compound & space group & system & functional & electron work function [eV] \\
\hline
TlSb (thallium antimonide) & Fm-3m & (210)-oriented surface & r2SCAN & 4.30 \\
Zr$_{3}$Ru$_{2}$Si$_{4}$ & C2/m & (010)-oriented surface, 6.0 Å film & HSE12 & 4.21 \\
Mg6RhBi2 & P-62m & (10-10) surface, 21.1 Å film & LDA & 3.94 \\
PtPd$_{2}$Ag$_{6}$ & C2/m & (100)-oriented surface, 8.4 Å film & HSE06 & 4.26 \\